Simulation summary

crystal  symmetry  functional  remark  result
AgZrNSe  No. 31  DFT-r2SCAN  -  unit cell volume (Z = 2) 150.6 Å³; volume per atom 18.83 Å³
rhombohedral germanium telluride  -  SCAN  -  unit cell volume (hexagonal axes, 6 atoms) 159.4 Å³
CsBiSTe  R3m  GAM  -  unit cell volume (hexagonal axes) 460.8 Å³; number of formula units Z 3; volume per atom 38.40 Å³
Al2Ga2N3As  No. 8  DFT-r2SCAN  -  cell volume (16 atoms) 213.6 Å³
intermetallic Ca2PdSn3  No. 8  MACE-MPA-0 (machine-learned potential)  -  conventional cell volume 310.7 Å³; number of atoms in the cell 12; volume per atom 25.89 Å³
Y2LaInO  P4/mmm  DFT-PBEsol  -  unit-cell volume (Z = 1) 112.7 Å³
Sn4S7O  No. 160  DFT-HSE06  -  volume of the unit cell (hexagonal axes, Z = 3) 802.9 Å³
yttrium bromide  No. 194  r²SCAN+D4  -  cell volume V (Z = 2) 578.6 Å³
intermetallic BaPtHgGa2  No. 119  AM05  -  conventional cell volume 225.4 Å³; number of formula units Z 2; volume per atom 22.54 Å³
double perovskite Ba2MgTeO6  -  DFT-HSE06  -  unit cell volume (Z = 4) 536.0 Å³
thallium strontium chloride (TlSrCl3)  No. 62  r²SCAN+rVV10  -  volume of the conventional unit cell 623.2 Å³; number of atoms in the cell 20
Mg4CdSe5  I-4  DFT-r2SCAN  -  unit-cell volume 535.2 Å³; number of formula units Z 2; volume per atom 26.76 Å³
palladium iridium germanide (PdIrGe)  No. 6  PET-OMat-S (machine-learned potential)  -  unit cell volume 138.7 Å³; number of atoms in the cell 9
magnesium cobalt oxide (MgCo2O3)  No. 139  r²SCAN+U  -  conventional cell volume 114.6 Å³; number of atoms in the cell 12
Ba8SnW16O51(TeO3)7  No. 8  DFT-r2SCAN  -  volume of the conventional unit cell 3099 Å³; number of atoms in the cell 208
Nb4Pt  C2/m  SG4  -  conventional cell volume 167.9 Å³; number of formula units Z 2; volume per atom 16.79 Å³
In6PAs3Sb2  No. 8  DFT (LDA)  -  unit cell volume 576.8 Å³; number of atoms in the cell 24
CoNi3Be5  Cmmm  DFT-r2SCAN  -  unit-cell volume (Z = 4) 306.4 Å³
sodium barium palladium hydride (NaBaPdH3)  No. 194  DFT-PBEsol  -  unit cell volume 188.3 Å³; number of formula units Z 2
PrTiO2S  No. 123  MACE-MPA-0 (machine-learned potential)  not the ground state  conventional cell volume 75.53 Å³; number of atoms in the cell 5
zirconium antimonide (Zr2Sb)  No. 139  optPBE-vdW  -  volume of the conventional unit cell (Z = 4) 276.0 Å³
lanthanum rhenium phosphide (LaRe2P2)  No. 139  DFT-PBE  -  unit cell volume (10 atoms) 180.7 Å³
wurtzite-derived Mg2SbN3  No. 36  r²SCAN+rVV10  -  conventional cell volume (24 atoms) 321.8 Å³
intermetallic RbAu4Cd6  No. 187  DFT-r2SCAN  -  conventional cell volume 251.7 Å³; number of formula units Z 1
SiSnO4  No. 65  DFT-PBE  -  volume of the conventional unit cell 122.6 Å³; number of formula units Z 2
intermetallic La7Pd3  No. 186  DFT-r2SCAN  -  conventional cell volume (20 atoms) 616.2 Å³
intermetallic IrSn2  No. 225  PET-OMat-S (machine-learned potential)  -  cell volume V 266.1 Å³; number of formula units Z 4
ordered SrPb2Sb1.5As0.5  No. 8  DFT-PBEsol  -  unit cell volume 653.3 Å³; number of atoms in the cell 20
RbGaO2  I-42d  DFT-HSE06  -  unit-cell volume 262.6 Å³; number of formula units Z 4
intermetallic MnCo2Zn  No. 225  DFT-r2SCAN  -  volume of the conventional unit cell (Z = 4) 188.9 Å³; volume per atom 11.81 Å³
Cd2Mg3STe4  No. 160  DFT-r2SCAN  -  conventional cell volume (hexagonal axes) 967.5 Å³; number of formula units Z 3
sodium cyanate  No. 46  DFT-r2SCAN  -  conventional cell volume 210.6 Å³; number of formula units Z 4